Computed values

[DFT (r2SCAN)] GaSe, 2D slab, uniaxially strained by +0.5% along a shortest lattice vector: hole effective mass (harmonic mean over directions) = 2.749 m_e, strain-induced change in total energy = 0.145 meV atom⁻¹, σ_2D (uniaxial, tensile positive) = 0.380 N/m
[DFT (r2SCAN)] ZnNiF6 (R-3): crystallographic density D_x = 4.47 g/cc, decomposition energy ΔE_d (compound minus competing phases) = -99 meV atom⁻¹, cohesive energy E_c = 3.48 eV per atom
[vdW-DF-C09] InBPSb (R3m): hole effective mass (harmonic mean over directions) = 0.150 m_e, polycrystalline shear modulus in the Voigt-Reuss-Hill approximation = 44.25 GPa, Young's modulus (Voigt–Reuss–Hill average) = 110.6 GPa, c11 = 135.7 GPa, c12 = 39.01 GPa
[DFT (r2SCAN)] Zn4SeS3 (P-43m): ε_s = 8.8
[DFT (r2SCAN)] Lu3Co4B14 (Cmmm): net spin moment = 0.00 μ_B/atom
[r2SCAN+rVV10] As4Te3S (C2/c): lowest optical phonon frequency at Γ = -32 cm-1, highest Γ-point phonon frequency including LO–TO splitting = 347 cm-1
[GW (G₀W₀@PBEsol)] ScInAlN3 (P3m1), +3% strain along [0001], no Poisson relaxation: theoretical energy gap = 2.73 eV
[MACE-MPA-0 (machine-learned potential)] AuGa2 (Fm-3m), under 10 GPa (remark: without LO-TO splitting): highest phonon wavenumber at q = 0 (without LO–TO splitting) = 171 cm-1
[DFT (r2SCAN)] Rb2GeF6 (P6_3mc): ΔH_f = -3.00 eV per atom
[DFT (r2SCAN)] Sn2SeS (P2_1/m): electron effective mass = 0.24 m_e
[hybrid DFT (HSE06)] BaTiF6 (R-3m): theoretical energy gap = 6.82 eV
[DFT (PBE)] Sr3AsBr3 (Pm-3m): crystallographic density D_x = 3.86 g/cc, decomposition energy ΔE_d (compound minus competing phases) = -66 meV atom⁻¹, cohesive energy E_c = 3.55 eV per atom
[DFT (r2SCAN)] PbNb2O6 (C2/c): crystallographic density D_x = 6.83 g/cc, decomposition energy ΔE_d (compound minus competing phases) = -16 meV atom⁻¹, cohesive energy E_c = 6.24 eV per atom [measured: PbNb2O6 (phase not stated): density = 6.6 g/cm³ (298 K)]
[DFT (PBEsol)] SnTiC2 (R-3m), -2.4% biaxial strain in the (0001) plane: cell volume per atom = 11.2 A^3/atom
[r2SCAN+rVV10] NaCa2SnH (P4/mmm): crystallographic density D_x = 3.29 g/cc, decomposition energy ΔE_d (compound minus competing phases) = 42 meV atom⁻¹, cohesive energy E_c = 2.86 eV per atom, density of states at the Fermi level = 0.12 per eV per atom
[DFT (PBEsol)] B1 CsBr: polycrystalline shear modulus in the Voigt-Reuss-Hill approximation = 5.75 GPa, Young's modulus (Voigt–Reuss–Hill average) = 14.97 GPa, c11 = 30.14 GPa, c12 = 3.88 GPa, c44 = 3.05 GPa, highest zone-center phonon frequency of the computed cell = 75.78 cm-1 [measured: CsBr (Pm-3m): Young's modulus = 22.2 GPa (polycrystal, 300 K, Hill average computed from single-crystal elastic constants); CsBr (cubic, Pm-3m): shear modulus = 8.8 GPa (polycrystal, 293 K)]
[DFT (PBE)] GeSi4C5 (I-4m2): ε_s = 10.5
[DFT (r2SCAN)] Rb7CuF9 (C2/m): ΔH_f = -2.69 eV per atom
[DFT (r2SCAN)] beta-BaZn2As2: net spin moment = 0.00 μ_B/atom
[r2SCAN+rVV10] HgUO4 (Cmmm): net spin moment = 0.00 μ_B/atom
[DFT (PBEsol)] RhNiAl2 (P4/mmm): density of states within about 0.2 eV of the Fermi energy = 0.422 states/eV per atom, mean Fermi velocity ⟨v_F⟩ = 4.586 10⁵ m/s, polycrystalline shear modulus in the Voigt-Reuss-Hill approximation = 85.50 GPa, Young's modulus (Voigt–Reuss–Hill average) = 223.2 GPa, c11 = 265.8 GPa, c12 = 147.4 GPa
[PET-MAD-S 1.6 (machine-learned potential)] Zn2SeTe (P-4m2), uniaxial strain ε = +2% along [001]: mean phonon thermal conductivity κ_ph at a temperature of 300 K = 14.81 W/m-K, κ_ph(300 K) perpendicular to the c axis = 14.81 W/m-K, c-axis lattice thermal conductivity at 300 K = 14.83 W/m-K, isotropic average of the lattice thermal conductivity tensor at 300 K in the absence of isotopic disorder = 15.51 W/m-K
[DFT (r2SCAN)] Sm2O(O2)2 (P4/mbm): crystallographic density D_x = 6.55 g/cc, decomposition energy ΔE_d (compound minus competing phases) = 480 meV atom⁻¹
[r2SCAN+rVV10] alpha-Hg2MoO4: electron effective mass = 0.48 m_e